{"formula": "AlCoTi", "sg": "#63", "xc": "GGA-PBEsol", "volume of the conventional unit cell (Z = 4) [Å³]": 159.7}